Computed values

Compound  Symmetry  Theory  Nv*K* for holes (HSE06)  HSE06 hole effective mass along the lightest direction [m_e]  mh* in the heaviest direction (HSE06) [m_e]  HSE06 minimum direct VB1–VB2 splitting near the VBM [eV]  Assured hole Fermi surface complexity factor (HSE06)  Assured hole density-of-states effective mass (HSE06) [m_e]
ZnIn2GeN4  I-42m  HSE06  2.3  0.93  0.96  0.01  2.3  1.63